W1−xMox (x = 0.5) (Im-3m, No. 229), random alloy by r2SCAN meta-GGA => average W–W nearest-neighbor distance 2.74 Å, mean W–Mo NN distance 2.74 Å, average Mo–Mo nearest-neighbor distance 2.73 Å
MnIr0.5Ga0.5 (P4/mmm), random alloy by r2SCAN meta-GGA => mean Mn–Ir NN distance 2.69 Å, mean Mn–Ga NN distance 2.70 Å, average Ir–Ir nearest-neighbor distance 2.84 Å, mean Ir–Ga NN distance 2.72 Å, average Ga–Ga nearest-neighbor distance 2.89 Å